- PrOBr (P4/nmm): r2SCAN+rVV10 conventional cell volume (6 atoms) 124.3 Å³, volume per atom 20.71 Å³
- ScPt6Cd (P4/mmm, No. 123): SCAN+rVV10 unit cell volume 122.7 Å³, number of atoms in the cell 8
- SrCd3In6O12Te (R3m, No. 160): DFT-PBEsol unit cell volume (hexagonal axes) 1424 Å³, number of formula units Z 3
- tetragonal BiOBr (P4/nmm): r2SCAN+rVV10 unit-cell volume 125.8 Å³, number of atoms in the cell 6, volume per atom 20.96 Å³
- PtNiSi2 (Pmc2_1, No. 26): DFT-PBE unit cell volume (8 atoms) 110.2 Å³, volume per atom 13.77 Å³
- GeCl3 (R-3, No. 148): HSE06+D3 unit cell volume (hexagonal axes, Z = 6) 793.0 Å³, volume per atom 33.04 Å³
- GaHfN (Cccm, No. 66): DFT-r2SCAN cell volume 1403 Å³, number of formula units Z 32
- BiSb (Pmma, No. 51): r2SCAN+rVV10 cell volume V 133.2 Å³, number of formula units Z 2